Calculated properties

Within PET-OMAD, Reuss's bound at 300 K (on a structure that the potential relaxed and DFT didn't), NbSbO4F2 (I212121) is found to have a MLIP-predicted bulk modulus (Reuss average) at room temperature of 79 GPa. Within a learned potential, Reuss's bound at 300 K, on a structure that the potential relaxed and DFT didn't, Mg₂Pd₅Hg₂Cd (P4/mmm, No. 123) is found to have a MLIP-predicted bulk modulus (Reuss average) at room temperature of 117.3 GPa. Within a learned potential, Reuss's bound at 300 K, on a structure that the potential relaxed and DFT didn't, SrCu₅P₃ (Cmcm, No. 63) is found to have a MLIP-predicted bulk modulus (Reuss average) at room temperature of 99.2 GPa. Sr₃HfBi₅ (P6₃/mcm, No. 193) was studied in a learned potential, Reuss's bound at 300 K, on a structure that the potential relaxed and DFT didn't, where its MLIP-predicted bulk modulus (Reuss average) at room temperature equals 37.1 GPa. beta″-MgAl₃ was studied in PET-OMAD, Reuss's bound at 300 K (on a structure that the potential relaxed and DFT didn't), where its MLIP-predicted bulk modulus (Reuss average) at room temperature equals 50 GPa. anti-Th3P4-type Y₄Sb₃ was studied in a learned potential, Reuss's bound at 300 K, on a structure that the potential relaxed and DFT didn't, where its MLIP-predicted bulk modulus (Reuss average) at room temperature equals 72.1 GPa. Within a learned potential, Reuss's bound at 300 K, on a structure that the potential relaxed and DFT didn't, Ti₂WGe₂ (P4/mbm, No. 127) is found to have a MLIP-predicted bulk modulus (Reuss average) at room temperature of 160.5 GPa.